DFT results

Crystal; Symmetry; System; Functional; Electronic heat capacity coefficient γ [mJ/(mol K²)]; observed
IrNiSi; P4/nmm; at 1.5 GPa; PBEsol+DMFT; 7.188; -
HfVSi; P4/nmm; -; PBEsol+DMFT; 3.405; -
cubic RhNiZn2; Fm-3m; (110) surface, t_film = 6.2 Å; PBEsol+DMFT; 8.176; -
rhombohedral Ti2CS; R3m; same cell size and shape as Hf2CS; PBEsol+DMFT; 1.964; unstrained Ti2CS (MAX phase, P63/mmc): Sommerfeld coefficient 3.8 mJ/(mol K²) (low-temperature heat capacity)